cubic InAgCs₂Br₆ was studied in PBE+D3, where its conventional cell volume (40 atoms) equals 1388 Å³. lead tin telluride (PbSnTe₂) in R3m was studied in revPBE0, where its conventional cell volume (hexagonal axes, 12 atoms) equals 436.5 Å³. Within DFT (PBEsol), beta-MoGe₂ in I4/mmm is found to have a conventional cell volume (Z = 2) of 88.99 Å³. Within r2SCANh, lithium silver niobium oxide (Li₃AgNb₈O₂₂) in P1 is found to have a conventional cell volume (Z = 1) of 410.4 Å³. BiAs5Se6Te3 in P3m1 was studied in MACE-MPA-0+D3(BJ) (machine-learned potential), where its conventional cell volume (15 atoms) equals 375.3 Å³. ZrPtAl intermetallic in P-62m was studied in DFT (PBEsol), where its conventional cell volume equals 157.1 Å³ and its number of formula units Z equals 3. Within DFT (PBEsol), mercury cadmium sulfide (HgCd₂S₃) in I-4m2 is found to have a conventional cell volume (Z = 2) of 300.6 Å³. Within DFT (r2SCAN), chromium niobium sulfide (CrNb₃S₆) in P6₃22 is found to have a conventional cell volume (Z = 2) of 354.0 Å³ and a volume per atom of 17.70 Å³. TaPt₃ intermetallic in Fm-3m was studied in r2SCAN+SOC, where its conventional cell volume (16 atoms) equals 254.3 Å³. Within DFT (r2SCAN), HfMg in P4/nmm is found to have a conventional cell volume of 89.89 Å³, a number of atoms in the cell of 4 and a volume per atom of 22.47 Å³. MoSi2-type Ni₂Ta was studied in DFT (r2SCAN), where its conventional cell volume equals 77.41 Å³, its number of formula units Z equals 2 and its volume per atom equals 12.90 Å³. spinel Cr₂ZnSe₄ was studied in DFT (PBE), where its conventional cell volume (56 atoms) equals 1189 Å³.